Simulation summary

Formula	Symmetry	Theory	Remark	Result
LuS₂	P4/nmm, tetragonal	PET-OMat-S (machine-learned potential)	-	volume of the unit cell 112.3 Å³; number of atoms in the cell 6
Mn2FeO3	P-3m1	DFT (PBE)	-	volume of the unit cell 63.43 Å³; number of formula units Z 1; volume per atom 10.57 Å³
Ni₂AuAgSb₄	P2/m, monoclinic	DFT (PBEsol)	-	volume of the unit cell 159.5 Å³; number of formula units Z 1
W₂AlInO₈	Cm, monoclinic	TM	-	volume of the unit cell 263.7 Å³; number of formula units Z 2; volume per atom 10.99 Å³
SrMgSiS4	I-4	r2SCAN+rVV10	-	volume of the unit cell 323.8 Å³; number of atoms in the cell 14
Nb2CP	P63/mmc	AM05	-	volume of the unit cell 107.2 Å³; number of atoms in the cell 8
Co₂PtNi₂	C2/m, monoclinic	DFT (PBEsol)	-	volume of the unit cell 114.5 Å³; number of atoms in the cell 10
GaO	I4/mmm, tetragonal	BEEF-vdW	-	volume of the unit cell (8 atoms) 115.0 Å³
MgScPtAu	F-43m, cubic	DFT (r2SCAN)	-	volume of the unit cell 280.0 Å³; number of formula units Z 4
AlSb₂PTe₅	P3m1, trigonal	rev-vdW-DF2	-	volume of the unit cell 259.3 Å³; number of formula units Z 1; volume per atom 28.82 Å³
InSbTe₂	Cm, monoclinic	DFT (PBEsol)	-	volume of the unit cell 253.0 Å³; number of atoms in the cell 8
MgLi₂SiTe₄	I-42m, tetragonal	SCAN	-	volume of the unit cell 483.3 Å³; number of atoms in the cell 16; volume per atom 30.20 Å³
Li₂AlIrO₄	P2/m, monoclinic	hybrid DFT (HSE06)	-	volume of the unit cell (8 atoms) 71.00 Å³
La5Ta2O12	C2/m	PBE0	-	volume of the unit cell (38 atoms) 590.9 Å³
Ta₄OSe₇	P3m1, trigonal	DFT-LDA	-	volume of the unit cell 233.5 Å³; number of atoms in the cell 12; volume per atom 19.46 Å³
Hf₃NbC₄	Pmmm, orthorhombic	optB88-vdW	-	volume of the unit cell (8 atoms) 97.90 Å³; volume per atom 12.24 Å³
NaBiTi₂O₆	R3, rhombohedral	DFT (r2SCAN)	-	volume of the unit cell (hexagonal axes) 352.5 Å³; number of atoms in the cell 30
Cs₅KBi₂	P-6m2, hexagonal	r2SCAN+rVV10	-	volume of the unit cell 433.3 Å³; number of formula units Z 1; volume per atom 54.16 Å³
Rh3In	Pmmn	DFT (PBEsol)	-	volume of the unit cell (8 atoms) 119.0 Å³; volume per atom 14.88 Å³
MgCd₃Hf₄N₈	C2, monoclinic	MACE-MPA-0 (machine-learned potential)	-	volume of the unit cell 494.2 Å³; number of formula units Z 2; volume per atom 15.45 Å³
AgScTe₂	I-42d, tetragonal	PET-OMat-S (machine-learned potential)	-	volume of the unit cell 553.1 Å³; number of atoms in the cell 16
Li₃SmBi₂	P-3m1, trigonal	PET-OMat-S (machine-learned potential)	-	volume of the unit cell 141.2 Å³; number of formula units Z 1
KNa₃Al₄Si₄O₁₆	P2₁, monoclinic	r2SCAN+rVV10	-	volume of the unit cell 710.6 Å³; number of formula units Z 2
CsK2CuO2	I4/mmm	DFT (r2SCAN)	-	volume of the unit cell (Z = 2) 268.6 Å³
KNiO(PO₄)	Pna2₁, orthorhombic	r2SCAN+U	-	volume of the unit cell (Z = 8) 805.8 Å³; volume per atom 12.59 Å³
In₅BiSe	P3m1, trigonal	r2SCAN+rVV10	-	volume of the unit cell (Z = 11) 2228 Å³; volume per atom 28.94 Å³
RhCo	R-3m, rhombohedral	PET-OMat-S (machine-learned potential)	-	volume of the unit cell (hexagonal axes, 6 atoms) 76.38 Å³
Pb₃ZnS₄	Amm2, orthorhombic	DFT (PBEsol)	-	volume of the unit cell 372.0 Å³; number of formula units Z 2; volume per atom 23.25 Å³
In₈W₇Se₁₅S₇	R3, rhombohedral	r2SCANh	-	volume of the unit cell (hexagonal axes, 111 atoms) 2912 Å³
ZnIr2Sn2	P-3m1	DFT (PBEsol)	-	volume of the unit cell 89.54 Å³; number of formula units Z 1
ZnGaSn	Fmmm	hybrid DFT (HSE06)	doubtful: it relaxed to a cell whose proportions differ from the given one's by over 8%	volume of the unit cell (24 atoms) 504.0 Å³
Ca₃Au₂Zn₃	Cmcm, orthorhombic	DFT (r2SCAN)	-	volume of the unit cell (32 atoms) 718.1 Å³; volume per atom 22.44 Å³